Computed values

When a Hᵢ center in Sr₃MgZrO₆ [No. 167] is calculated with r²SCAN, the binding energy of one added H atom is -2.28 eV, the volume that one added H atom takes up is 5.0 Å³ and the change of the cell's net moment with one H atom added is 1 μB.

When interstitial H in zinc-blende CdTe [F-43m] is calculated with r2SCAN+rVV10, the binding energy of one added H atom is -2.19 eV and the change of the cell's net moment with one H atom added is 0.00 μB.